Simulation summary

| Crystal | Symmetry | System | Method | Result |
|---|---|---|---|---|
| MgCdSi2As4 | I-4 | (110) surface, ending in As over CdSi, from the bulk band edges | HSE06 | VBM depth below vacuum 5.56 eV |
| cubic Mn$_{4}$GeSe$_{8}$ | F-43m | - | r2SCAN | G-modulus 19.1 GPa; E-modulus 50.4 GPa; Poisson's ratio (μ) 0.32; ρ 5.26 g/cm^3; K 46.3 GPa; elastic anisotropy index Aᵁ 0.48 |